First-principles data

Co$_{2}$IrNb (P4/mmm)
functional: DFT-r2SCAN
ε″ (interband, 3 eV): 29
ε″ (interband, 5 eV): 9.2